DFT results

[r²SCAN] In₃MgPd₃ (R3̄m, no. 166): average volume per atom = 19.0 Å³/atom
[r2SCAN+rVV10] Na₂NdSe₄Y (P2/m, no. 10): formation energy from the elements = -1.97 eV/atom
[HSE06+D3] gamma-copper(I) iodide: calculated band gap = 2.74 eV [measured: band gap = 2.95 eV (sphalerite, 298 K, direct)]
[r2SCAN+rVV10] MnSbS2Br (C2/m): E_above_hull = 0.0 meV per atom, cohesive energy per atom = 3.56 eV/atom, mass per unit volume = 4.67 g/cm³, spin-orbit-corrected formation energy per atom = -0.773 eV/atom